We ran PBEsol on trigonal ordered Ge$_{0.25}$Si$_{0.75}$O$_2$ (P312) and found that its unit cell volume is 389.3 Å³, its number of atoms in the cell is 24 and its volume per atom is 16.22 Å³.
When monoclinic MoRuGe$_2$ (P2$_1$) is calculated with PBEsol, the unit cell volume (8 atoms) is 116.5 Å³ and the volume per atom is 14.56 Å³.
We ran r2SCAN on Sc3Hf2TiC4 (P3m1) and found that its unit cell volume is 298.6 Å³ and its number of atoms in the cell is 20.
When monoclinic HfGeO$_4$ (C2/m) is calculated with r2SCAN, the unit cell volume (Z = 4) is 307.1 Å³.